{"formula": "VNa₃Se₄", "sg": "No. 122", "xc": "r2SCAN+rVV10", "unit-cell volume [Å³]": 789.8, "number of formula units Z": 4}
{"formula": "Na₂ICl₃", "sg": "No. 166", "xc": "r2SCAN meta-GGA", "unit cell volume (hexagonal axes) [Å³]": 504.5, "number of formula units Z": 3, "volume per atom [Å³]": 28.03}
{"formula": "Al₃Tl₅Se₈", "sg": "No. 111", "xc": "r2SCAN+rVV10", "unit cell volume (Z = 1) [Å³]": 425.0, "volume per atom [Å³]": 26.56}
{"formula": "TaSnTiS₆", "sg": "No. 156", "xc": "rVV10", "volume of the conventional unit cell (Z = 1) [Å³]": 189.5}
{"formula": "RuMn₃V₄", "sg": "No. 47", "xc": "r2SCAN meta-GGA", "volume of the conventional unit cell [Å³]": 96.87, "number of atoms in the cell": 8}
{"formula": "mullite-type Mn₂BiO₅", "xc": "optB88-vdW", "unit-cell volume [Å³]": 372.5, "number of atoms in the cell": 32}
{"formula": "Pd2AgTe", "sg": "Fm-3m", "xc": "r2SCAN meta-GGA", "conventional cell volume (Z = 4) [Å³]": 282.2, "volume per atom [Å³]": 17.64}
{"formula": "ordered SnS₀.₅Se₀.₁₂₅Te₀.₃₇₅", "sg": "No. 12", "xc": "GAM", "unit cell volume (32 atoms) [Å³]": 1008}
{"formula": "tetragonal LaC₂", "xc": "r2SCAN meta-GGA", "cell volume V (Z = 2) [Å³]": 102.5, "volume per atom [Å³]": 17.08}
{"formula": "willemite-II Si3N4", "sg": "I-43d", "xc": "DFT (PBE)", "unit cell volume (Z = 4) [Å³]": 273.4}
{"formula": "vacancy-ordered double perovskite SnRb₂Br₆", "sg": "No. 225", "xc": "MACE-MPA-0 (machine-learned potential)", "volume of the unit cell (36 atoms) [Å³]": 1348}
{"formula": "AuLaSr₂", "sg": "No. 99", "xc": "r2SCAN meta-GGA", "unit cell volume [Å³]": 156.9, "number of formula units Z": 1}